Simulation summary

compound	space group	case	functional	remark	result	expt.
ordered Cs0.5K0.5HI2	No. 97	at p = 1.5 GPa	CHGNet 0.3.0 (machine-learned potential)	-	volume 35.3 A^3/atom	-
SrTaO3	Pnma	-	r2SCAN	-	bulk modulus K 182 GPa	-
HfSeS on Mo0.5W0.5Se2	-	-	r2SCAN+rVV10	-	interlayer binding energy 15.54 meV/Å²; d_int 3.415 angstrom; potential step due to the interface dipole 0.048 eV	-
Cl3FOs	No. 51	-	r2SCAN+rVV10 shifted to the HSE06 gap	-	calculated absorption onset relative to the band gap 0.05 eV; direct absorption onset at α = 10 μm⁻¹ 2.68 eV; direct absorption coefficient at 589 nm 0.00 per μm; ideal solar cell efficiency for a 0.5 μm thick absorber with direct absorption only 15.6 %	-
hafnium zirconium niobium nitride HfZr2NbN4	No. 10	-	r2SCAN	-	ħω_p (intraband, unscreened) 7.23 eV; unscreened plasma energy (minimum over polarisation directions) 6.17 eV; position of the lowest plasmon resonance 3.51 eV; energy width of the transparent range above the plasmon 0.00 eV; negative of the ratio of the real to the imaginary part of the permittivity at 633 nm 3.1; solar-weighted absorptance of an optically thick sample 16 %	-
C4H12Sn	No. 62	-	r2SCAN+D3(BJ)	-	calculated direct band gap 5.372 eV	-
niobium (110) (Im-3m) on top of 4H silicon carbide (10-10)	-	-	r2SCAN+rVV10	this method failed a lab check: work of separation	work of interfacial separation 3.92 J/m²	-
SrNiIn	C2/m	-	r2SCAN	-	ħω_p (intraband, unscreened) 3.42 eV; unscreened plasma energy (minimum over polarisation directions) 1.92 eV; position of the lowest plasmon resonance 10.82 eV; negative of the ratio of the real to the imaginary part of the permittivity at 633 nm 0.38; solar-weighted absorptance of an optically thick sample 41 %; fraction of daylight transmitted by a 10-nm-thick film 37 %	-
magnesium indium gallium oxide Mg3InGaO6	No. 160	at 600 kelvin	r2SCAN	-	lattice thermal conductivity along the a axis within a single 100 nm grain 9.2 W m-1 K-1; single-grain lattice thermal conductivity κl (b axis, 100 nm grain) 9.2 W m-1 K-1; lattice thermal conductivity κL of an individual 100 nm crystallite along the c axis 2.6 W m-1 K-1	-
Ti-Co compound Ti3Co	No. 62	-	r2SCAN	-	resistivity × MFP, worst axis 25.6 ×10⁻¹⁶ Ω m²; current spin polarisation P -3 %	-
Sc4Ru7Ge6	Im-3m	-	r2SCAN	-	bulk modulus K 175 GPa	-
Sr0.5Pb0.5Zr0.75Ti0.25O3/BaZr0.25Hf0.75O3 on BaZr0.25Hf0.75O3(001)	-	-	a dielectric-dependent hybrid + SOC	-	valence-band edge of Sr0.5Pb0.5Zr0.75Ti0.25O3 above that of BaZr0.25Hf0.75O3 1.057 eV; calculated bandgap of Sr0.5Pb0.5Zr0.75Ti0.25O3 3.444 eV; calculated bandgap of BaZr0.25Hf0.75O3 5.509 eV	-
non-crystalline germanium-antimony-selenium (28 at.% Ge, 39 at.% Sb and 33 at.% Se)	-	-	r2SCAN+rVV10	a learned potential made the glass; its conductivities tend to be high	300 K min. thermal conductivity (Cahill-Pohl) 0.34 W m-1 K-1; high-temperature limit of the Cahill-Pohl minimum thermal conductivity 0.35 W m-1 K-1; longitudinal sound velocity 2.76 km/s; transverse sound velocity 1.55 km/s	-
C3GeSi4	No. 25	biaxially strained by +1% in the (001) plane	rev-vdW-DF2	doubtful	total energy per atom referenced to zero strain 2.247 meV per atom	-
thorium tantalum oxide ThTa2O7	No. 12	(20-1) facet	r2SCAN	-	γ_surf 0.92 J/m²	-
AsNi5Te2	No. 139	-	r2SCAN+rVV10	-	heat of formation -0.20 eV/atom	-
silica (110) (I-42d) covered by copper indium sulfide (101) (I-42d)	-	-	r2SCAN+rVV10 with HSE06 band edges	-	valence-band edge of CuInS2 above that of SiO2 3.40 eV; conduction-band edge of CuInS2 above that of SiO2 -3.24 eV	-
MnP-type NiSi	-	-	MACE-MPA-0 (machine-learned potential)	-	heat of formation -0.51 eV/atom	formation enthalpy -20.5 kcal/mol, or -0.444 eV/atom (298 K, listed as formation energy)
Ti-Os-Pb compound TiOs2Pb	No. 225	-	HISS	doubtful	calculated direct band gap 0.849 eV	-
Sr-Zn-In compound Sr2Zn3In5	No. 115	-	r2SCAN	-	electronic DOS at the Fermi energy 0.31 per eV per atom	-
Mg8IrZn2	Imm2	-	r2SCAN	-	volumetric mass density 4.05 g cm⁻³	-
Si6CSn3Ge2	C2	-	optB86b-vdW	doubtful: it includes the strain energy of another functional's geometry	heat of formation 0.26 eV/atom	-
amorphous Si66Ca34 oxynitride with 52% N	-	-	r2SCAN+rVV10	a learned potential made the glass	specific mass 2.87 g cm⁻³	-
Ru-Ir-Bi compound RuIrBi6	No. 12	-	r2SCAN+rVV10	-	density of states at the Fermi level with spin-orbit coupling 0.58 per eV per atom	-
sodium manganese antimonide NaMnSb	No. 129	-	r2SCAN	-	mean combined spin moment of each Mn atom and the polarization it induces 4.61 μ_B	-
Cl2H6MgN2	No. 74	-	r2SCAN+rVV10	-	rate of change of the band gap with pressure 125 meV/GPa; calculated bandgap volume deformation potential αV -3.06 eV; calculated slope of the minimum direct gap vs. ln(V/V0) -3.06 eV; inverse volume compressibility 24.5 GPa	-
β-Li3Sb	-	-	r2SCAN	-	ωLO,max 342 cm-1	-
Mn-Fe-Ni compound Mn3FeNi12	No. 229	-	PBEsol	doubtful	total magnetic moment per atom 1.21 μ_B/atom	-
C15H18ClNO	No. 2	-	r2SCAN+rVV10	-	zz component of the O electric-field-gradient tensor in its principal axis system -23.4 ×10²¹ V/m²; asymmetry parameter η of the O EFG tensor 0.84; O quadrupolar coupling constant CQ (absolute value) 14.5 MHz; highest zero-field quadrupole resonance frequency of the O nuclei 3.93 MHz; zz component of the N electric-field-gradient tensor in its principal axis system -13.7 ×10²¹ V/m²; asymmetry parameter η of the N EFG tensor 0.68	-
O8PbPtS2	No. 12	-	r2SCAN	-	6s-projected electron count per Pb site in the occupied bands 2.0; mean energy of the filled lead 6s states measured from the valence band edge -6.50 eV; 6p-projected electron count per Pb site in the occupied bands 0.7; mean energy of the filled lead 6p states measured from the valence band edge -5.55 eV; 5d-projected electron count per Pt site in the occupied bands 8.4; mean energy of the filled platinum 5d states measured from the valence band edge -1.35 eV	-
BaPRu2Si	No. 107	-	HSE06	-	density of states N(E) averaged over approximately EF ± 0.2 eV 0.319 states/eV per atom	-
tin oxide Sn2O3	No. 148	interstitial hydrogen (H_i)	HSE06	-	E(1+/1-) - E_VBM 2.06 eV; E_CBM - E(1+/1-) 1.16 eV	-